formula	symmetry	system	method	remark	result
PdLa2As	Cmcm	Pd_{As}^{0}, supercell size: 32 atoms	r2SCAN	-	density of states within about 0.4 eV of the Fermi energy 0.672 states/eV per atom
AlMn2Si	I4/mmm	without spin polarization	RPA@PBEsol	doubtful: it includes the strain energy of another functional's geometry	energy relative to the FM-initialized state 158.3 meV per Mn atom
ZrScP2	P4/mmm	-	LDA	-	density of states within about 0.2 eV of the Fermi energy 0.356 states/eV per atom; mean carrier speed at the Fermi energy 6.758 10⁵ m/s
Au2Hf2Mg	P4/mbm	-	r2SCAN	-	average atomic basin volume of magnesium from Bader analysis 7.3 Å3; average atomic basin volume of hafnium from Bader analysis 16.2 Å3; average atomic basin volume of gold from Bader analysis 30.3 Å3
In2Y2SeS5	Cm	-	HSE06+D3	-	calculated lowest direct band-gap energy E_dir 1.573 eV
LaSrPS	R3m	-	r2SCAN+rVV10	-	centre of gravity of the occupied S 3p states with respect to the top of the valence band -2.47 eV
A15 vanadium-gallium	-	-	PET-OMat-S (machine-learned potential)	-	lowest q = 0 optical phonon frequency ν_opt (minus sign if imaginary) 99.32 cm-1
NpCrMn2O8	Cmm2	-	r2SCAN+U	-	total magnetic moment per atom 0.0 μB per atom